Simulation summary

According to r²SCAN, a neutral Pd-site vacancy in V6CoPd (Pm-3, cubic) (32-atom simulation cell, with respect to the elemental phases) has a defect formation energy of 3.67 eV.
According to r²SCAN+U, a neutral Ba-site vacancy in BaV6O11 (Cmcm, orthorhombic) (Ba-rich) has a defect formation energy of 5.68 eV.
At the SevenNet-l3i5 (machine-learned potential) level, a neutral In-site vacancy in Sr3RhIn3Sn2 (P31m, trigonal) (27-atom simulation cell, with respect to the elemental phases) shows a defect formation energy of 0.96 eV.
At the LDA level, neutral Li in an interstitial position in monteponite (cadmium oxide) (32-atom cell, O-rich growth conditions) (remark: doubtful: it includes the strain energy of another functional's geometry) shows a defect formation energy of -0.89 eV.